At the r2SCAN meta-GGA level, triclinic Au2 Hg2 Y2 Zn1 [P-1] (25% unlike-species pairs, P-1 ordering) shows an E_form of -0.60 eV/atom.
According to r2SCAN+rVV10, triclinic C24H20BrNO3 [P1] has an electron mass 12° off the ab-plane normal of 2.5 m_e, an electron effective mass along a direction 11° from [100] of 5.5 m_e and a conduction-band effective mass 11° off the ac-plane normal of 23 m_e.
At the r2SCAN meta-GGA level, monoclinic B9 Ca1 Li1 (20-1) [C2/m] shows a work function φ of 3.72 eV.
At the r2SCAN+rVV10 level, the P42/mnm MgF2 (110)/P63/mmc BN (0001) interface shows a work of separation of 0.257 J/m^2, a shortest nearest-neighbour distance across the interface of 2.69 Å and an interface dipole Δ of -0.0950 eV.
According to HSE06 hybrid DFT, tetragonal Rh25 Zr2 [I4/mmm] (intermediate pair) has an electronic density of states near the Fermi level (within about 0.4 eV) of 0.880 states/eV per atom.
At the r2SCAN meta-GGA level, Zr3B4 [Immm] shows a mean Bader basin volume V_Bader of Zr of 13.7 Å3 and a mean Bader basin volume V_Bader of B of 11.0 Å3.
At the r2SCAN+rVV10 level, tetragonal Ba1 Pa2 Rb2 S7 [I4/mmm] shows an E_form of -1.91 eV/atom.
At the r2SCAN meta-GGA level, orthorhombic Ca3 Cu3 Ga8 [Immm] shows an interband imaginary permittivity ε″ at 3 eV of 17 and an interband imaginary permittivity ε″ at 5 eV of 5.9.
At the r2SCAN meta-GGA level, orthorhombic Mn3 Pd2 Pt3 [Cmmm] shows a net magnetic moment μ of 0.53 μ_B/atom.
According to r2SCAN with HSE06 band edges, a lithium dopant on a cadmium site (Li_Cd) in tetragonal Be1 Cd1 Ge2 P4 [I-4] (Δμ at the growth limit of lowest defect ΔHf) has a defect formation energy at the valence band maximum (q = 0) of 1.16 eV and a defect formation energy at the valence band maximum (q = -1) of 1.20 eV.
According to r2SCAN meta-GGA, Li10N3Br [P-6m2] has a n(N 2p) per atom summed over filled states of 4.9, a band center ε_2p − E_VBM of occupied N states of -0.76 eV, a n(Br 4p) per atom summed over filled states of 5.6 and a band center ε_4p − E_VBM of occupied Br states of -4.09 eV.
According to r2SCAN+U, CuFeAtO6 [P42nm] has a PDOS(EF) of copper 3d orbitals per eV per atom of Cu of 0.13, a PDOS(EF) of iron 3d orbitals per eV per atom of Fe of 0.11, a PDOS(EF) of astatine 6p orbitals per eV per atom of At of 0.011 and a PDOS(EF) of oxygen 2p orbitals per eV per atom of O of 0.19.